* chalcopyrite copper gallium sulfide [I-42d]: an optimally tuned hybrid (PBE-based, with a spin-orbit correction) calculated Eg^dir − Eg (optimally tuned hybrid) 0.00 eV
* MnB2 [Cmmm]: AM05+SOC (remark: not the ground state) net magnetization 0.65 μB/atom [measured: MnB2 (AlB2 type, P6/mmm): saturation moment per atom = 0.0633 μB]
* ordered Cd0.125Zn0.875Se [F-43m]: r2SCAN (remark: signs depend on the cell's orientation) r41 (electronic contribution) 2.35 pm/V
* La4SSe2Si [P2/m]: r²SCAN+rVV10 dNN(La–Si) 2.97 Å, dNN(La–S) 3.00 Å, dNN(La–Se) 3.08 Å
* AcKS2 [R-3m]: r²SCAN+rVV10 mn* parallel to the (001) plane 0.58 m_0, electron effective mass me* along the c direction 0.63 m_0
* Ca2GeP3Rh4 [P-4m2]: r2SCAN Ge quadrupolar coupling magnitude 56.3 MHz, maximum germanium nuclear quadrupole resonance (NQR) frequency 9.38 MHz
* Ga4Ir2Sc [R-3m]: r²SCAN+rVV10 N(E) within ~0.4 eV of EF 0.417 states/eV per atom
* CsNa2Sb [Pmmn]: r²SCAN+rVV10 shifted to the HSE06 gap calculated excess of the optical onset over the energy gap 0.26 eV, direct absorption onset at α = 10 μm⁻¹ 2.10 eV, α at 589 nm (direct transitions only) 10 per μm, ideal solar conversion efficiency of a 0.5 micron thick PV cell without phonon-assisted absorption 26.8 %
* Ca8Co3O28Si8Zn [P-4]: r²SCAN+U mn* parallel to the (001) plane 0.47 m_0, electron effective mass me* along the c direction 0.55 m_0
* Au8CuZn2 [C2/m]: r2SCAN C11 162 GPa, C12 137 GPa, C13 115 GPa, C22 175 GPa, C23 135 GPa, C33 193 GPa
* BaTi4(PO4)6 [R-3], (10-14) surface, ending in Ti2O4 over O, from the bulk band edges: r2SCAN surface electron affinity χ 4.55 eV
* Cd5TeS4 [I-4m2], Te vacancy, in the growth that favours it most: r²SCAN+rVV10 with HSE06 band edges formation energy with the Fermi level at midgap 1.13 eV